Calculations on MnRbP2O7 (space group P2_1/c) with r2SCAN+U shifted to the HSE06 gap yield a photon energy hν at the 1 per micron onset of direct absorption of 3.17 eV, a calculated onset–gap separation (E_onset − E_gap) of 0.04 eV, a coefficient of direct absorption for 589 nm light of 0.00 per μm and an ideal solar cell efficiency for a 0.5 μm thick absorber with direct absorption only of 2.7 %.

With r2SCAN+rVV10 shifted to the HSE06 gap, we obtain for K6Cl5F (space group C2/m) a photon energy hν at the 1 per micron onset of direct absorption of 6.58 eV, a calculated onset–gap separation (E_onset − E_gap) of 0.02 eV, a photon energy hν at the 10 per micron onset of direct absorption of 7.47 eV, a coefficient of direct absorption for 589 nm light of 0.00 per μm and an ideal solar cell efficiency for a 0.5 μm thick absorber with direct absorption only of 0.0 %.

With r2SCAN shifted to the HSE06 gap, we obtain for Tl2HfSi2O7 (space group P21/m) a photon energy hν at the 1 per micron onset of direct absorption of 5.03 eV, a calculated onset–gap separation (E_onset − E_gap) of 0.04 eV, a photon energy hν at the 10 per micron onset of direct absorption of 5.22 eV, a coefficient of direct absorption for 589 nm light of 0.00 per μm and an ideal solar cell efficiency for a 0.5 μm thick absorber with direct absorption only of 0.0 %.

Calculations on TaZrScO6 (space group P4_2nm) with r2SCAN shifted to the HSE06 gap yield a photon energy hν at the 1 per micron onset of direct absorption of 5.54 eV, a calculated onset–gap separation (E_onset − E_gap) of 0.61 eV, a photon energy hν at the 10 per micron onset of direct absorption of 5.58 eV, a coefficient of direct absorption for 589 nm light of 0.00 per μm and an ideal solar cell efficiency for a 0.5 μm thick absorber with direct absorption only of 0.0 %.

With r2SCAN shifted to the HSE06 gap, we obtain for CoC2N4H2 (space group Pnnm) a photon energy hν at the 1 per micron onset of direct absorption of 3.76 eV, a calculated onset–gap separation (E_onset − E_gap) of 0.43 eV, a photon energy hν at the 10 per micron onset of direct absorption of 4.34 eV, a coefficient of direct absorption for 589 nm light of 0.00 per μm and an ideal solar cell efficiency for a 0.5 μm thick absorber with direct absorption only of 0.6 %.

With r2SCAN shifted to the HSE06 gap, we obtain for Hf2ON2 (space group P1) a photon energy hν at the 1 per micron onset of direct absorption of 3.64 eV, a calculated onset–gap separation (E_onset − E_gap) of 0.53 eV, a photon energy hν at the 10 per micron onset of direct absorption of 4.25 eV, a coefficient of direct absorption for 589 nm light of 0.00 per μm and an ideal solar cell efficiency for a 0.5 μm thick absorber with direct absorption only of 1.1 %.

Calculations on GaPO2S2 (space group P1) with r2SCAN shifted to the HSE06 gap yield a photon energy hν at the 1 per micron onset of direct absorption of 4.74 eV, a calculated onset–gap separation (E_onset − E_gap) of 0.42 eV, a photon energy hν at the 10 per micron onset of direct absorption of 4.99 eV, a coefficient of direct absorption for 589 nm light of 0.00 per μm and an ideal solar cell efficiency for a 0.5 μm thick absorber with direct absorption only of 0.0 %.

With r2SCAN shifted to the HSE06 gap+SOC, we obtain for Pb3CaBr8 (space group R-3m) a photon energy hν at the 1 per micron onset of direct absorption of 3.28 eV, a calculated onset–gap separation (E_onset − E_gap) of 0.10 eV, a photon energy hν at the 10 per micron onset of direct absorption of 3.61 eV, a coefficient of direct absorption for 589 nm light of 0.00 per μm and an ideal solar cell efficiency for a 0.5 μm thick absorber with direct absorption only of 2.3 %.

With r2SCAN+rVV10 shifted to the HSE06 gap, we obtain for ScLaRb2S4 (space group P2/m) a photon energy hν at the 1 per micron onset of direct absorption of 3.28 eV, a calculated onset–gap separation (E_onset − E_gap) of 0.31 eV, a photon energy hν at the 10 per micron onset of direct absorption of 3.62 eV, a coefficient of direct absorption for 589 nm light of 0.00 per μm and an ideal solar cell efficiency for a 0.5 μm thick absorber with direct absorption only of 2.2 %.

Calculations on BiAc2Rb3Se6 (space group C2/m) with r2SCAN shifted to the HSE06 gap+SOC yield a photon energy hν at the 1 per micron onset of direct absorption of 2.78 eV, a calculated onset–gap separation (E_onset − E_gap) of 0.02 eV, a photon energy hν at the 10 per micron onset of direct absorption of 2.78 eV, a coefficient of direct absorption for 589 nm light of 0.00 per μm and an ideal solar cell efficiency for a 0.5 μm thick absorber with direct absorption only of 7.4 %.

With r2SCAN shifted to the HSE06 gap, we obtain for PuSr2RbO5 (space group Immm) a photon energy hν at the 1 per micron onset of direct absorption of 3.31 eV, a calculated onset–gap separation (E_onset − E_gap) of 0.46 eV, a photon energy hν at the 10 per micron onset of direct absorption of 5.26 eV, a coefficient of direct absorption for 589 nm light of 0.00 per μm and an ideal solar cell efficiency for a 0.5 μm thick absorber with direct absorption only of 1.4 %.

Calculations on Hg3Cs4F10 (space group I4/mmm) with r2SCAN shifted to the HSE06 gap yield a photon energy hν at the 1 per micron onset of direct absorption of 4.70 eV, a calculated onset–gap separation (E_onset − E_gap) of 1.89 eV, a photon energy hν at the 10 per micron onset of direct absorption of 5.24 eV, a coefficient of direct absorption for 589 nm light of 0.00 per μm and an ideal solar cell efficiency for a 0.5 μm thick absorber with direct absorption only of 0.0 %.